[r2SCAN+rVV10] La5Si5I3 (C2/m): mean atoms-in-molecules (AIM) basin volume for La = 23.8 Å^3, mean atoms-in-molecules (AIM) basin volume for Si = 25.3 Å^3, mean atoms-in-molecules (AIM) basin volume for I = 44.6 Å^3
[r²SCAN] K2CaSnS4 (P2/m): min. optical phonon freq. at Γ (imag. as negative) = 71.51 cm⁻¹